Within r2SCAN+rVV10, amorphous Si<sub>0.67</sub>Ti<sub>0.2</sub>Li<sub>0.13</sub>O<sub>1.81</sub> (remark: a learned potential made the glass) is found to have an average Z*(Li) of 1.10 e, an average Z*(O) of -1.78 e, an average Z*(Si) of 3.40 e and an average Z*(Ti) of 3.96 e.
Within r2SCAN+rVV10, amorphous gallium indium oxide (Ga<sub>0.68</sub>In<sub>0.32</sub>O<sub>1.5</sub>) (remark: a learned potential made the glass) is found to have an average Z*(Ga) of 2.95 e, an average Z*(In) of 3.26 e and an average Z*(O) of -2.04 e.
amorphous S<sub>0.61</sub>Ge<sub>0.21</sub>Te<sub>0.18</sub> was studied in r2SCAN+rVV10 (remark: a learned potential made the glass), where its average Z*(Ge) equals 2.64 e, its average Z*(S) equals -1.13 e and its average Z*(Te) equals 0.71 e.
Within r2SCAN+rVV10, amorphous As11Se89 (remark: a learned potential made the glass) is found to have an average Z*(As) of 1.63 e and an average Z*(Se) of -0.19 e.